Calculated properties

AlIrY [Pnma]
functional: PBEsol
volume of the conventional unit cell: 224.4 Å³
number of formula units Z: 4

ZrTiZnGa [F222]
functional: PET-MAD-S 1.6 (machine-learned potential)
conventional cell volume: 270.7 Å³
number of atoms in the cell: 16

Be7Co4Ti3Si [Immm]
functional: r2SCAN
unit cell volume (Z = 4): 625.2 Å³

TlYTe2 [R-3m]
functional: PBEsol
cell volume V (hexagonal axes): 395.2 Å³
number of atoms in the cell: 12

TlSe-type InKS2
functional: PET-OMAD-S (machine-learned potential)
unit cell volume (16 atoms): 396.7 Å³

HgSr [Pm-3m]
functional: LDA
unit-cell volume: 57.13 Å³
number of formula units Z: 1

PtBaSi3 [I4mm]
functional: optB86b-vdW
unit-cell volume: 196.5 Å³
number of formula units Z: 2

Cd3Ca2As3 [P4mm]
functional: PBEsol
unit-cell volume: 177.0 Å³
number of atoms in the cell: 8

BiSb3Se2Te4 [Pm]
functional: SevenNet-l3i5+D3(BJ) (machine-learned potential)
volume of the conventional unit cell: 298.7 Å³
number of formula units Z: 1

AlCu5Pt6 [Cmmm]
functional: PBEsol
unit cell volume (24 atoms): 320.6 Å³
volume per atom: 13.36 Å³

Bi2Sb2S3 [R-3m]
functional: r2SCAN+rVV10
unit-cell volume (hexagonal axes): 582.3 Å³
number of atoms in the cell: 21
volume per atom: 27.73 Å³

WTaCAl [R3m]
functional: MACE-MPA-0 (machine-learned potential)
cell volume (hexagonal axes, Z = 3): 171.0 Å³